Formula, Theory, Work of separation [J/m2], Shortest film–substrate distance [Å], Dipole potential step across the interface [eV]
chalcopyrite CuBS2 (101)/tetragonal ZrO2 (001) interface, r2SCAN+rVV10, 0.74, 1.94, -0.04